Simulation summary

[DFT-PBEsol] Zn2SeTe in R3m, rhombohedral: unit cell volume (hexagonal axes) = 301.8 Å³, number of formula units Z = 3
[PET-OMat-S (machine-learned potential)] Au3CuSn4 in P-3m1, trigonal: unit cell volume (8 atoms) = 182.0 Å³
[DFT-PBEsol] TlPbBr3 in Pnma: unit cell volume (Z = 4) = 640.0 Å³
[vdW-DF-cx] Ga4As3Bi in Amm2, orthorhombic: unit cell volume = 413.0 Å³, number of atoms in the cell = 16, volume per atom = 25.82 Å³
[DFT-r2SCAN] Pd5InAs in P4/mmm, tetragonal: unit cell volume (Z = 1) = 113.1 Å³
[r2SCAN+rVV10] Cu2FeSn3S8 in R-3m, rhombohedral: unit cell volume (hexagonal axes, Z = 3) = 800.1 Å³, volume per atom = 19.05 Å³
[r2SCAN+SOC] YPt4CuGa2 in P4/mmm, tetragonal: unit cell volume = 125.8 Å³, number of atoms in the cell = 8
[DFT-r2SCAN] V5Ru3B12 in P-6m2, hexagonal: unit cell volume (20 atoms) = 174.6 Å³
[vdW-DF-cx] ZrNbAl4 in P6/mmm, hexagonal: unit cell volume (Z = 1) = 103.1 Å³
[MACE-MPA-0 (machine-learned potential)] La3Hg in I4/mmm, tetragonal: unit cell volume = 250.6 Å³, number of atoms in the cell = 8
[DFT-r2SCAN] WMo3VC5 in Amm2, orthorhombic: unit cell volume = 203.6 Å³, number of formula units Z = 2
[r2SCAN+D3(BJ)-ATM] KAg3ZrSe4 in P-43m, cubic: unit cell volume (9 atoms) = 267.9 Å³
[SevenNet-l3i5 (machine-learned potential)] Ru4Ir4Ni in I4/mmm, tetragonal: unit cell volume (Z = 2) = 251.6 Å³
[DFT-r2SCAN] Ce2IrIn8 in P4/mmm, tetragonal: unit cell volume = 269.8 Å³, number of formula units Z = 1, volume per atom = 24.53 Å³
[r2SCAN+rVV10] Na2ZnGeSe4 in I-4, tetragonal: unit cell volume = 410.4 Å³, number of atoms in the cell = 16
[r2SCAN+D4] 1T-TiSe2: unit cell volume (Z = 1) = 66.99 Å³
[PET-OMat-S (machine-learned potential)] ErVO3 in Pm-3m, cubic: unit cell volume (Z = 1) = 58.15 Å³, volume per atom = 11.63 Å³
[optB88-vdW] Ca2Rh in I4/mmm, tetragonal: unit cell volume = 156.9 Å³, number of atoms in the cell = 6
[DFT-PBE] ScTi2Co in Cmcm, orthorhombic: unit cell volume = 273.8 Å³, number of atoms in the cell = 16
[DFT-HSE06] PdIn2 in I4/mcm, tetragonal: unit cell volume (12 atoms) = 247.7 Å³
[r2SCAN+rVV10] VSe5 in P-1, triclinic: unit cell volume = 279.8 Å³, number of formula units Z = 2
[DFT (LDA)] Th2NAsO in P3m1, trigonal: unit cell volume (5 atoms) = 95.68 Å³
[PET-MAD-S 1.6+D3(BJ) (machine-learned potential)] Sc2CF2 in P-3m1, trigonal: unit cell volume = 61.81 Å³, number of atoms in the cell = 5, volume per atom = 12.36 Å³
[DFT-r2SCAN] Ca2RhNiZn in Imm2, orthorhombic: unit cell volume (10 atoms) = 194.5 Å³